{"formula": "trigonal HgTe (mercury telluride)", "sg": "P3₂21, No. 154", "case": "native Te interstitial", "xc": "r²SCAN+rVV10 with HSE06 band edges", "ZPL position for hole capture by a center of charge +1 [eV]": 0.62, "Franck–Condon relaxation energy on hole trapping by the +1 charge state [eV]": 0.54}
{"formula": "hexagonal Pd-In compound Pd₃In", "sg": "P6₃/mmc, No. 194", "xc": "rev-vdW-DF2", "density of states N(E) averaged over approximately E_F ± 0.4 eV [states/eV per atom]": 0.852}
{"formula": "amorphous Al29.7Mg11.2Ca7.8O27.2N24.1", "xc": "r²SCAN+rVV10", "remark": "a learned potential made the glass; this method failed its lab check; its conductivities tend to be low", "Allen-Feldman thermal conductivity at 300 K [W/m·K]": 1.30, "thermal diffusivity κ/(ρc) at 300 K [mm²/s]": 0.554}
{"formula": "tetragonal YbNi₄P₂ (ytterbium nickel phosphide)", "sg": "P4₂/mnm, No. 136", "xc": "r²SCAN", "ħω_p (intraband, unscreened) [eV]": 3.05, "smallest eigenvalue of the unscreened plasma frequency tensor [eV]": 2.79, "lowest plasmon energy [eV]": 18.32, "−Re(ε)/Im(ε) at a wavelength of 633 nm": 0.27, "fraction of incident sunlight absorbed by an opaque specimen [%]": 40, "daylight transmittance of a 10 nm film [%]": 33}
{"formula": "La2RhGe", "sg": "Amm2", "xc": "r²SCAN", "E_form [eV atom⁻¹]": -0.86}
{"formula": "TiVBr6", "sg": "P-31m", "xc": "r²SCAN+U+rVV10", "magnitude of e²qQ/h at the V site [MHz]": 1.16, "maximum vanadium nuclear quadrupole resonance (NQR) frequency [MHz]": 0.248, "principal component of the electric field gradient at the bromine site [×10²¹ V/m²]": -20.3, "(V_xx − V_yy)/V_zz at the Br site": 0.57, "magnitude of e²qQ/h at the Br site [MHz]": 151, "maximum bromine nuclear quadrupole resonance (NQR) frequency [MHz]": 79.6}
{"formula": "tetragonal LaRh₂SbP", "sg": "P4/nmm, No. 129", "xc": "r²SCAN", "mean Bader charge on lanthanum atoms [e]": 1.59, "mean Bader charge on rhodium atoms [e]": -0.55, "mean Bader charge on antimony atoms [e]": -0.05, "mean Bader charge on phosphorus atoms [e]": -0.44}
{"formula": "orthorhombic Y-Sc-Ni compound YSc₃Ni₂", "sg": "Pmc2₁, No. 26", "xc": "r²SCAN", "calculated bandgap energy [eV]": 0.00}
{"formula": "M-type HoTaO₄", "case": "N atom occupying an O lattice site, Wyck. 8f, x/a = 0.24, y/b = 0.47, z/c = 0.21", "xc": "r²SCAN with HSE06 band edges", "ZPL position for electron capture by a center of charge 0 [eV]": 3.84, "Franck–Condon relaxation energy on electron trapping by the 0 charge state [eV]": 1.22, "average phonon energy for electron capture in charge state 0 [meV]": 52, "HR factor S, lower limit (e⁻ capture, charge state 0)": 23.6, "luminescence band maximum for radiative capture of an electron by the defect with charge 0 [eV]": 2.62}
{"formula": "Cu2HfSSe2", "sg": "C2/m", "case": "-1.2% uniaxial strain along [010]", "xc": "GGA-PBEsol", "total energy per atom referenced to zero strain [meV/atom]": 0.944, "uniaxial stress (tension positive) [GPa]": -1.171}
{"formula": "rhombohedral Au₄Cd₁₀As (gold cadmium arsenide)", "sg": "R-3m, No. 166", "xc": "r²SCAN", "E_form [eV atom⁻¹]": -0.18}
{"formula": "crystalline Hf on an a-HfO₂ substrate", "xc": "r²SCAN", "remark": "a learned potential made the glass; this method failed its lab check", "effective metal work function [eV]": 3.593}
{"formula": "monoclinic TiVN (titanium vanadium nitride)", "sg": "P2₁/c, No. 14", "xc": "r²SCAN", "principal component of the electric field gradient at the titanium site [×10²¹ V/m²]": -3.85, "(V_xx − V_yy)/V_zz at the Ti site": 0.74, "magnitude of e²qQ/h at the Ti site [MHz]": 23.0, "maximum titanium nuclear quadrupole resonance (NQR) frequency [MHz]": 4.64, "principal component of the electric field gradient at the vanadium site [×10²¹ V/m²]": -2.72, "(V_xx − V_yy)/V_zz at the V site": 0.44}
{"formula": "monoclinic Hf₃ZrSe₆Te₂", "sg": "P2/m, No. 10", "case": "neutral antisite Hf on the Te sublattice, 24-atom simulation cell, with respect to the elemental phases", "xc": "rVV10", "ΔE_f [eV]": 3.09}
{"formula": "orthorhombic Sr₅Al₂As₆ (strontium aluminum arsenide)", "sg": "Pbam, No. 55", "xc": "r²SCAN+rVV10", "elastic constant C11 [GPa]": 112, "elastic constant C12 [GPa]": 19.2, "elastic constant C13 [GPa]": 22.6, "elastic constant C22 [GPa]": 90.3, "elastic constant C23 [GPa]": 31.0, "elastic constant C33 [GPa]": 103}
{"formula": "cubic HfIr₃(100)/cubic PbSe(100) contact", "xc": "r²SCAN+rVV10 with HSE06 band edges", "remark": "this method failed a lab check: a barrier's change between two metals on one substrate", "hole Schottky barrier [eV]": 0.347}
{"formula": "orthorhombic BeSeO₃·H₂O", "sg": "P2₁2₁2₁, No. 19", "xc": "r²SCAN", "E above hull [meV/atom]": 0.0, "E_coh [eV atom⁻¹]": 4.24, "crystallographic density D_x [g cm⁻³]": 3.11}
{"formula": "tetragonal GdCoSi₃ (gadolinium cobalt silicide)", "sg": "I4mm, No. 107", "case": "(001) surface plane, top layer Co, then 2 Si", "xc": "r²SCAN", "work function [eV]": 4.34}
{"formula": "rhombohedral RhF₃ (rhodium fluoride)", "sg": "R-3c, No. 167", "xc": "r²SCAN", "r2SCAN-calculated gap in the absence of spin-orbit effects [eV]": 1.37}
{"formula": "K3Sm(PO4)2", "sg": "P21/m", "xc": "r²SCAN", "remark": "4f levels left out", "calculated bandgap energy [eV]": 5.75}
{"formula": "LiNiPO4", "sg": "Cmcm", "xc": "r²SCAN+U", "elastic constant C44 [GPa]": 77.8, "elastic constant C55 [GPa]": 58.3, "elastic constant C66 [GPa]": 62.0}
{"formula": "InGa3N4", "sg": "R3m", "xc": "GFN1-xTB (tight binding)", "volume per atom [Å^3/atom]": 13.9}
{"formula": "tetragonal V-W-Fe compound V₅W₄Fe", "sg": "P4/mmm, No. 123", "xc": "r²SCAN", "partial DOS of V 3d states at E_F per eV and V atom": 0.52, "partial DOS of W 5d states at E_F per eV and W atom": 0.39, "partial DOS of Fe 3d states at E_F per eV and Fe atom": 0.29}
{"formula": "hexagonal Sc-Mg-Ga compound ScMgGa", "sg": "P6₃/mmc, No. 194", "xc": "r²SCAN", "shear modulus G [GPa]": 49.8, "elastic modulus (E) [GPa]": 121, "lateral contraction ratio ν": 0.21, "crystallographic density D_x [g cm⁻³]": 4.01, "bulk modulus B [GPa]": 69.6, "universal elastic anisotropy (A_U)": 0.18}